Simulation summary

Electron transport in wurtzite cadmium telluride in P63mc was studied in r2SCAN + SOC, where its thermoelectric power (TEP) at room temperature with doping of 1e+18 per cubic centimetre equals -198 uV/K and its thermoelectric power (TEP) at room temperature with doping of 1e+19 per cubic centimetre equals -64 uV/K.